{"compound": "Cd2Sn2As3P", "space_group": "C2", "method": "a search for surface states (r2SCAN+rVV10)", "remark": "may differ on a face or cut of like energy", "semilocal-DFT surface bandgap [eV]": 0.18}